Simulation summary

When Ti<sub>3</sub>HfCN<sub>3</sub> in #123 is calculated with DFT-HSE06, the unit-cell volume is 81.14 Å³ and the number of formula units Z is 1. We ran DFT-r2SCAN on Cr4C3N in P-6m2 and found that its cell volume (Z = 1) is 64.72 Å³. We ran DFT-r2SCAN on IrRhPt6 in P-6m2 and found that its volume of the conventional unit cell (8 atoms) is 120.4 Å³ and its volume per atom is 15.05 Å³. When YScCu<sub>2</sub>Ge<sub>2</sub> in #156 is calculated with DFT (LDA), the unit cell volume (6 atoms) is 99.29 Å³. We ran DFT (LDA) on Sc<sub>2</sub>GaN<sub>3</sub> in #164 and found that its unit cell volume (Z = 1) is 61.76 Å³ and its volume per atom is 10.29 Å³. When SrInN in #129 is calculated with DFT-r2SCAN, the conventional cell volume (Z = 2) is 125.1 Å³ and the volume per atom is 20.85 Å³. We ran DFT-PBEsol on Pd2Pt2Al in I4/mmm and found that its unit cell volume is 144.3 Å³ and its number of atoms in the cell is 10. When FeNi4Zn5 in P4/mmm is calculated with DFT-r2SCAN, the cell volume V is 117.9 Å³ and the number of formula units Z is 1. We ran DFT-PBEsol on CaPtCu in #74 and found that its cell volume is 205.2 Å³ and its number of formula units Z is 4. When In<sub>4</sub>AlN<sub>5</sub> in #119 is calculated with DFT (LDA), the volume of the unit cell is 280.2 Å³ and the number of formula units Z is 2. We ran DFT-PBE on PbSi3 in P-3m1 and found that its unit cell volume is 199.5 Å³, its number of atoms in the cell is 8 and its volume per atom is 24.93 Å³. When Pt<sub>6</sub>Te<sub>3</sub>Se in #146 is calculated with MACE-MPA-0 (machine-learned potential), the volume of the conventional unit cell (hexagonal axes, 30 atoms) is 627.7 Å³. We ran PET-OMat-S (machine-learned potential) on AlCu in #65 and found that its volume of the unit cell is 55.03 Å³ and its number of formula units Z is 2. When cotunnite-type CaH<sub>2</sub> is calculated with MACE-MPA-0 (a learned potential that was trained on PBE), at its own relaxed structure and not DFT's, the cell volume V is 144.2 Å³, the number of formula units Z is 4 and the volume per atom is 12.02 Å³. We ran r2SCAN+D3(BJ)-ATM on InAl<sub>2</sub>As<sub>3</sub> in #31 and found that its unit cell volume (Z = 2) is 292.0 Å³ and its volume per atom is 24.34 Å³. We ran DFT-r2SCAN on VNi in #123 and found that its unit-cell volume (Z = 1) is 23.16 Å³. When TiBr<sub>2</sub> in #225 is calculated with DFT-r2SCAN, the cell volume (Z = 4) is 299.5 Å³. When Ga4NP3 in P-4m2 is calculated with SG4, the unit-cell volume is 139.9 Å³ and the number of atoms in the cell is 8. We ran DFT-r2SCAN on Na<sub>2</sub>Sr(CO<sub>3</sub>)<sub>2</sub> in #1 and found that its unit cell volume is 131.9 Å³ and its number of formula units Z is 1. We ran r2SCAN+rVV10 on CaAgSeBr in #166 and found that its conventional cell volume (hexagonal axes, Z = 6) is 631.5 Å³. We ran r2SCAN+rVV10 on Sn<sub>3</sub>O<sub>4</sub> in #14 and found that its unit-cell volume is 226.0 Å³, its number of atoms in the cell is 14 and its volume per atom is 16.15 Å³. When CdMg<sub>4</sub>O<sub>5</sub> in #119 is calculated with r2SCAN+rVV10, the unit-cell volume is 251.3 Å³ and the number of formula units Z is 2. We ran DFT-PBEsol on AuHg<sub>5</sub> in #11 and found that its unit cell volume (Z = 2) is 268.6 Å³ and its volume per atom is 22.38 Å³. We ran r2SCAN+rVV10 on Fe<sub>2</sub>CoIr in #123 and found that its unit-cell volume (4 atoms) is 49.64 Å³. We ran DFT-PBEsol on ScMoC2 in P63/mmc and found that its unit cell volume is 86.72 Å³ and its number of atoms in the cell is 8. When WMo<sub>4</sub>S<sub>10</sub> in #8 is calculated with PBE+D3(BJ), the cell volume is 516.3 Å³, the number of formula units Z is 2 and the volume per atom is 17.21 Å³. We ran LDA+U on La<sub>2</sub>Si<sub>2</sub>O<sub>7</sub> in #12 and found that its cell volume is 312.7 Å³ and its number of atoms in the cell is 22. We ran r2SCAN+rVV10 on CsRbSnF<sub>4</sub> in #62 and found that its cell volume is 624.1 Å³ and its number of formula units Z is 4. We ran PBE+D3(BJ) on ZrTiS<sub>6</sub> in #6 and found that its unit cell volume (8 atoms) is 151.9 Å³. We ran DFT-PBEsol on MoPd<sub>4</sub>Ag in #47 and found that its unit-cell volume (Z = 1) is 89.31 Å³. We ran DFT-PBE on FeNi<sub>2</sub> in #65 and found that its unit-cell volume (12 atoms) is 134.2 Å³ and its volume per atom is 11.18 Å³. We ran revTPSS on rock salt CaPo and found that its cell volume V is 278.3 Å³ and its number of atoms in the cell is 8.